Simulation summary

[r2SCAN+rVV10] a-Ge0.31Si0.27B0.23P0.19O1.98 (remark: a learned potential made the glass; the cells have voids): ⟨Z*⟩ of B = 2.26 e, ⟨Z*⟩ of Ge = 3.36 e, ⟨Z*⟩ of O = -1.58 e, ⟨Z*⟩ of P = 3.51 e, ⟨Z*⟩ of Si = 3.38 e
[r2SCAN+rVV10] a-Ta0.88Zr0.12Ox (remark: a learned potential made the glass): ⟨Z*⟩ of O = -2.53 e, ⟨Z*⟩ of Ta = 6.25 e, ⟨Z*⟩ of Zr = 5.60 e